Calculated properties

1. SrNiGeSi2 (I4mm): r2SCAN CIE L* 77, redness (a*) 0.00, yellowness (b*) -4, chroma C* 4
2. La3Cu2Ag4 (C2/m): r2SCAN CIE L* 81, redness (a*) 3, yellowness (b*) 12, chroma C* 12
3. RhIrCu (P4/nmm): r2SCAN CIE L* 89, redness (a*) 0.00, yellowness (b*) 3, chroma C* 3
4. HfRh3Ge2 (P63/mmc): r2SCAN CIE L* 72, redness (a*) 1, yellowness (b*) 0.00, chroma C* 1
5. MgAgZnGa2 (Cmcm): r2SCAN CIE L* 91, redness (a*) 0.00, yellowness (b*) 1, chroma C* 1
6. LaCuAs2 (I4/mmm): r2SCAN CIE L* 70, redness (a*) 2, yellowness (b*) -2, chroma C* 3
7. WCrIr6 (P4/mmm): r2SCAN CIE L* 83, redness (a*) -1, yellowness (b*) -1, chroma C* 2
8. BiSc2TeO8 (Cmmm): r2SCAN CIE L* 43, redness (a*) 3, yellowness (b*) -10, chroma C* 10
9. TaMoGaC (P-3m1): r2SCAN CIE L* 73, redness (a*) 5, yellowness (b*) -2, chroma C* 6
10. La3Pd2Zn2Ge4 (Immm): r2SCAN CIE L* 75, redness (a*) -2, yellowness (b*) -1, chroma C* 3
11. Ir2CuSn (Fm-3m): r2SCAN CIE L* 77, redness (a*) -1, yellowness (b*) 9, chroma C* 9
12. Sc3RuIn3Ge2 (P-62m): r2SCAN CIE L* 76, redness (a*) 0.00, yellowness (b*) -3, chroma C* 3
13. Mg5Au6 (Immm): r2SCAN CIE L* 93, redness (a*) 0.00, yellowness (b*) 0.00, chroma C* 0.00
14. Y3Ni4Zn4 (Immm): r2SCAN CIE L* 84, redness (a*) -1, yellowness (b*) 2, chroma C* 3
15. KSn2P2 (R-3m): r2SCAN+rVV10 CIE L* 67, redness (a*) -4, yellowness (b*) -1, chroma C* 4
16. ThRu2B2 (Fddd): r2SCAN CIE L* 76, redness (a*) 3, yellowness (b*) 2, chroma C* 4
17. BaSrAgAu (F-43m): r2SCAN CIE L* 63, redness (a*) 2, yellowness (b*) -16, chroma C* 16
18. La2Pd2Pt (Immm): r2SCAN CIE L* 71, redness (a*) 2, yellowness (b*) 2, chroma C* 3
19. YSb2 (Pnma): r2SCAN+rVV10 CIE L* 78, redness (a*) -2, yellowness (b*) -6, chroma C* 6
20. Bi6AsO12 (R-3): r2SCAN CIE L* 49, redness (a*) -1, yellowness (b*) -5, chroma C* 5
21. rock-salt SnAs (Fm-3m): r2SCAN CIE L* 90, redness (a*) 0.00, yellowness (b*) 0.00, chroma C* 0.00
22. Ca2Ni4ZnP3 (P-4m2): r2SCAN CIE L* 78, redness (a*) -2, yellowness (b*) 11, chroma C* 11
23. Ba2CaYTe4 (P2/m): r2SCAN+rVV10 CIE L* 48, redness (a*) 0.00, yellowness (b*) -14, chroma C* 14
24. MgGa5O8 (F-43m): r2SCAN CIE L* 30, redness (a*) 34, yellowness (b*) 12, chroma C* 36